Computed values

PaUSb4 [P4mm]
functional: r²SCAN+rVV10
theoretical electronic band gap E$_{g}$ with SOC included: 0.00 eV